Calculated properties

formula	symmetry	system	theory	remark	result
Bi2Se4Zn	C2/m, No. 12	-	r2SCAN+rVV10	-	electron effective mass me* along the b direction 0.16 m0; effective mass mn* for electrons 2° away from the c axis 0.30 m0; electron effective mass m* along a direction tilted 2° from the reciprocal axis a* 0.65 m0
ILiO6Sr2	Fm-3m, No. 225	-	r2SCAN	-	distance between the nearest iodine and oxygen atoms 1.87 Å; distance between the nearest lithium and oxygen atoms 2.08 Å; distance between the nearest strontium and oxygen atoms 2.80 Å
YMgPt4Ga2	R-3m	-	r2SCAN	-	E_form -0.91 eV per atom
ordered CuIn0.5Al0.5S2	I-42m, No. 121	-	r2SCAN	signs depend on the cell's orientation	41 component of the linear electro-optic tensor r 0.69 pm/V; 63 component of the linear electro-optic tensor r -0.35 pm/V
Ca2MgNi2	Immm, No. 71	(001) surface, Ca-terminated, with MgNi2 beneath	r2SCAN	-	surface energy per unit area 0.76 J/m2
SnTiZn	Amm2, No. 38	-	r2SCAN	-	Ti 3d projected DOS at the Fermi level (states/eV per Ti atom) 1.10; Zn 3d projected DOS at the Fermi level (states/eV per Zn atom) 0.011; Sn 5s projected DOS at the Fermi level (states/eV per Sn atom) 0.016; Sn 5p projected DOS at the Fermi level (states/eV per Sn atom) 0.13
Ga2MgTe4	I-4, No. 82	-	r2SCAN+rVV10	-	E_form -0.57 eV per atom
ordered Sn0.25Ge0.5Si0.25O2	P2/m, No. 10	-	MACE-MPA-0 (machine-learned potential)	-	V/N 10.0 A^3/atom